r2SCAN predicts that Y2RhAgGa4 (space group Amm2) has a stiffness coefficient c44 of 42.9 GPa, a stiffness coefficient c55 of 58.2 GPa and a stiffness coefficient c66 of 81.4 GPa.

HSE06 + spin-orbit coupling predicts that PbSb2Te4 (space group R-3m, rhombohedral) has an intrinsic a-axis thermopower at 300 K of -48 uV/K, an intrinsic a-axis thermopower at 600 K of -29 uV/K, an intrinsic a-axis thermopower at 900 K of -19 uV/K, a Seebeck tensor component Scc at 300 K without doping of 87 uV/K, a Seebeck tensor component Scc at 600 K without doping of 239 uV/K and a Seebeck tensor component Scc at 900 K without doping of 197 uV/K.

r2SCAN+rVV10 predicts that AgInBi intermetallic (space group F-43m, cubic) has a cell volume per atom of 26.4 Å^3/atom.

r2SCAN predicts that Hf4Mo2Ga3C3 (space group C2/c) has a theoretical Eg (with SOC) of 0.00 eV.

r2SCAN predicts that Ru3CuGa4 intermetallic (space group Pmmm, orthorhombic) has a plasma frequency ωp of 4.31 eV, a Fermi-surface rms average of vF of 6.58 ×10⁵ m/s, a λ × ρ0 of 18.6 ×10⁻¹⁶ Ω m², a lowest Drude plasma frequency of 3.50 eV, an ωp,max of 4.90 eV and a product of resistivity and electron mean free path along the most favourable axis of 14.8 ×10⁻¹⁶ Ω m².

HSE06+D3(BJ) gives PtSn2Se6 (platinum tin selenide) (space group R-3, rhombohedral) a lowest optical phonon frequency at Γ (imaginary shown as negative) of 62.01 cm-1.

r2SCAN+rVV10 gives RbAsS3 (space group P21, monoclinic) an average net Bader charge per Rb atom of 0.83 e, an average net Bader charge per As atom of 0.74 e and an average net Bader charge per S atom of -0.52 e.

r2SCAN with HSE06 band edges predicts that Si on Ga's site in GaAl7N8 (space group Cm) (in the growth that favours it most) has a formation energy with the Fermi level at midgap of -0.20 eV.

r2SCAN gives Eu2GeO5 (space group C2/c) a cell volume per atom of 14.9 Å^3/atom.

r2SCAN predicts that Y3ZrZn2 (space group P4/mmm) has an average net Bader charge per Y atom of 1.31 e, an average net Bader charge per Zr atom of -0.98 e and an average net Bader charge per Zn atom of -1.48 e.

r2SCAN predicts that Mg3IrAg intermetallic (space group Cmcm, orthorhombic) has a cell volume per atom of 17.1 Å^3/atom.

r2SCAN predicts that Ni2FeO3 (nickel iron oxide) (space group Immm, orthorhombic) has a bulk modulus of 204 GPa.

r2SCAN+U+rVV10 predicts that Rb2LiCrCl6 (rubidium lithium chromium chloride) (space group P-3m1, trigonal) has a Cr–Cl nearest-neighbor distance of 2.36 angstrom, a Li–Cl nearest-neighbor distance of 2.49 angstrom and a Rb–Cl nearest-neighbor distance of 3.45 angstrom.

r2SCAN predicts that Sr2Au2In intermetallic (space group C2/c, monoclinic) has an average atomic basin volume of strontium from Bader analysis of 20.6 Å³, an average atomic basin volume of gold from Bader analysis of 32.3 Å³ and an average atomic basin volume of indium from Bader analysis of 32.1 Å³.

r2SCAN with HSE06 band edges predicts that Ca on Ba's site in BaCa2Si3O9 (space group P-1) (in the growth that favours it most) has a charge-state 0 formation energy (EF at the VB maximum) of 0.33 eV.

r2SCAN predicts that Na4In3AlSe8 (sodium indium aluminum selenide) (space group R-3m, rhombohedral) has a per-atom electron population of the occupied In(5s) states of 1.0, an In 5s-band center vs. VBM (occupied states) of -5.47 eV, a per-atom electron population of the occupied In(5p) states of 1.6, a per-atom electron population of the occupied Al(3p) states of 1.7, a per-atom electron population of the occupied Se(4p) states of 4.8 and a Se 4p-band center vs. VBM (occupied states) of -1.82 eV.

HSE06 + spin-orbit coupling predicts that electrons in orthorhombic LaScO3 (space group Pnma) has a Seebeck coefficient α for a doping density of 1e+18/cm³ at 600 K of -651 uV/K, a Seebeck coefficient α for a doping density of 1e+19/cm³ at 600 K of -454 uV/K, a Seebeck coefficient α for a doping density of 1e+20/cm³ at 600 K of -264 uV/K and a Seebeck coefficient α for a doping density of 1e+21/cm³ at 600 K of -121 uV/K.

r2SCAN predicts that CsRbPdF6 (cesium rubidium palladium fluoride) (space group P3m1, trigonal) has an energy above hull (E_hull) of 8 meV/atom, an E_coh of 3.54 eV atom⁻¹ and a calculated density of 4.63 g/cm3.

r2SCAN+rVV10 shifted to the HSE06 gap gives CaBaPCl (space group R3m, rhombohedral) a refractive index for 589 nm light polarised normal to the c axis of 2.73 and an index of refraction for c-polarized light (589 nm) of 2.55.

r2SCAN gives YSc12Zr5 intermetallic (space group C2/m, monoclinic) an interstitial electron count per f.u. of 0.15.

r2SCAN predicts that Mn3Ga4Ge2 (manganese gallium germanide) (space group C2, monoclinic) has a magnetization M of 0.00 μB/atom.

HSE06 predicts that the AuSbTe(010) surface (space group C2/c, monoclinic) (AuSb-terminated, with Te beneath, from the bulk band edges) has a conduction band minimum below the vacuum level of 4.46 eV.

r2SCAN+U+rVV10 predicts that Tl3AgMn2Cl8 (thallium silver manganese chloride) (space group P-3m1, trigonal) has an electron effective mass of 1.30 mₑ.

r2SCAN+U predicts that CuUCl5 (copper uranium chloride) (space group C2/c, monoclinic) has a magnetization M of 0.29 μB/atom.

r2SCAN+rVV10 gives PuLaNIBr2 (space group C2/m, monoclinic) a cell volume per atom of 29.0 Å^3/atom.

PBEsol gives Mg2ZnO3 (space group I4/mmm) (-1% biaxial strain in the (100) plane) (remark: without LO-TO splitting) a highest phonon wavenumber at q = 0 (without LO–TO splitting) of 570 cm-1.

r2SCAN+rVV10 gives US4I (space group P-1) a transport spin polarization Pt of 5 %.

PBEsol predicts that Ga2S3 (space group R-3) (remark: doubtful) has an orientationally averaged electronic relative permittivity εr,∞ of 10.52 and a long-wavelength index of refraction (isotropic average) of 3.244. When Ga2S3 (γ, F-43m) is measured, the electronic permittivity is 5.8 (298 K, infrared reflectivity).

r2SCAN predicts that the Hf3ScKCN4(0001) surface (space group R3m, rhombohedral) (remark: may be polar) has a surface energy γ of 1.80 J/m².

r2SCAN+rVV10 gives BiScSe3 (bismuth scandium selenide) (space group R3m, rhombohedral) (temperature: 300 K) a κL,a of 4.2 W m⁻¹ K⁻¹, a κ_lat (b axis) of 4.2 W m⁻¹ K⁻¹ and a lattice thermal conductivity κl in the c direction of 1.4 W m⁻¹ K⁻¹.

r2SCAN gives Cr3CoRh4 intermetallic (space group I4/mmm, tetragonal) (remark: metallic, and in good metals electrons carry most of the heat) a K/G of 1.65, a speed of longitudinal sound waves of 5.98 km/s, a speed of sound (transverse waves) of 3.46 km/s, a Debye sound velocity vD of 3.84 km/s, a T_Debye of 484 K and an amorphous limit of the lattice thermal conductivity of 1.3 W m⁻¹ K⁻¹.

HSE06 predicts that Sb in place of As at the interface of Al(001) on GaAs(001), ending in As (1.56×10¹⁴ per cm²) (remark: an idealized interface; the same calculation in r2SCAN failed its lab check on Si and Ge) has a segregation energy from bulk GaAs of -0.07 eV and a dopant-induced shift of the electron Schottky barrier of 0.00 eV.